Calculated properties

NpNaRbO4 [#107] by DFT-r2SCAN -> enthalpy of formation -2.63 eV atom⁻¹
Au2Ag3Ba3 [#63] by DFT-r2SCAN -> enthalpy of formation -0.51 eV atom⁻¹